Crystal	Space group	Theory	Result
Ba2GaGeN	P21/m	r2SCAN+rVV10	volume of the conventional unit cell 265.8 Å³; number of atoms in the cell 10
ZnAl₂SeTe₃	P1	vdW-DF-C09	volume of the conventional unit cell (7 atoms) 201.8 Å³
YNbCo₄Sn₂	P4/mmm	r²SCAN	volume of the conventional unit cell 124.4 Å³; number of atoms in the cell 8
In₃GaP₄	P-43m	revPBE+D3(BJ)	volume of the conventional unit cell 191.6 Å³; number of formula units Z 1
fcc Ir	Fm-3m	r2SCAN0	volume of the conventional unit cell (4 atoms) 55.36 Å³
KNb4O5F	P4/mmm	r²SCAN	volume of the conventional unit cell 145.2 Å³; number of formula units Z 1; volume per atom 13.20 Å³
Nb₃TiC₂Ge₂	P3m1	HSE03	volume of the conventional unit cell 111.4 Å³; number of atoms in the cell 8; volume per atom 13.93 Å³
Hf₃CdC₂	P6₃/mmc	PBEsol	volume of the conventional unit cell (12 atoms) 186.2 Å³
WS₂	P6₃mc	rVV10	volume of the conventional unit cell 111.1 Å³; number of formula units Z 2
Tl₃AsO₄	P6₃	r²SCAN	volume of the conventional unit cell (16 atoms) 344.0 Å³
ordered Mo₀.₇₅W₀.₂₅S₂	Pmm2	CHGNet 0.3.0+D3(BJ) (machine-learned potential)	volume of the conventional unit cell (12 atoms) 210.6 Å³
ordered ZnS₀.₅Te₀.₅	P3m1	PET-MAD-S 1.6 (machine-learned potential)	volume of the conventional unit cell 287.0 Å³; number of atoms in the cell 12
Ru₂Cu	I4/mcm	PBE	volume of the conventional unit cell (12 atoms) 161.6 Å³; volume per atom 13.46 Å³
Pb₃Ge₂Se₆	R-3c	r²SCAN	volume of the conventional unit cell (hexagonal axes) 1903 Å³; number of atoms in the cell 66
Y₂Ni₄AlGe₃	P-4m2	PBEsol	volume of the conventional unit cell 154.9 Å³; number of formula units Z 1
SrLiBi	P6₃/mmc	optB88-vdW	volume of the conventional unit cell (6 atoms) 176.8 Å³; volume per atom 29.47 Å³